We ran r2SCAN meta-GGA on Cu1 Ge1 Nb1 Si1 (P4/nmm) and found that its ħω_p (intraband, unscreened) is 2.21 eV, its lowest unscreened intraband plasma energy over electric-field directions is 2.04 eV, its ħω of the lowest plasmon is 19.23 eV, its solar absorptance αs (opaque) is 48 %, its VLT (10 nm film) is 16 % and its spectral width of the indefinite-permittivity range is 0.00 eV. When La1 Si1 Tc1 (P4/nmm) is calculated with r2SCAN meta-GGA, the ħω_p (intraband, unscreened) is 2.54 eV, the lowest unscreened intraband plasma energy over electric-field directions is 2.43 eV, the ħω of the lowest plasmon is 15.22 eV, the solar absorptance αs (opaque) is 49 %, the VLT (10 nm film) is 30 % and the spectral width of the indefinite-permittivity range is 0.00 eV.